[DFT-HSE06] Na2CrV2Se6 [C2/m]: calculated bandgap energy = 0.00 eV